Computed values

According to DFT-PBEsol, beta-NaFeO2-type zinc germanium nitride (+2% uniaxial deformation along [100], cell otherwise fixed) has an energy relative to the unstrained cell of 4.433 meV/atom and a uniaxial stress, positive in tension of 6.209 GPa.
According to vdW-DF-cx, an ultrathin sheet of ordered GeSe0.5Te0.5 (-0.75% in-plane biaxial strain) has an energy relative to the unstrained cell of 1.152 meV/atom and a mean in-plane stress, positive in tension of -0.512 N/m.
At the MACE-MPA-0+D3(BJ) (machine-learned potential) level, monoclinic La3AsS3 [P2_1/m] (uniaxially strained by -0.8% along [001]) shows an energy relative to the unstrained cell of 0.404 meV/atom and a uniaxial stress, positive in tension of -0.567 GPa.
At the optB86b-vdW level, trigonal arsenic triselenide [P-3m1] (+2.4% biaxial strain parallel to (0001), zero out-of-plane strain) shows an energy relative to the unstrained cell of 10.21 meV/atom and a mean in-plane stress, positive in tension of 2.823 GPa.